Simulation summary

Calculations on BBaCuSe$_{3}$ (C2/m) with r2SCAN+rVV10 yield a calculated least direct gap of 0.96 eV.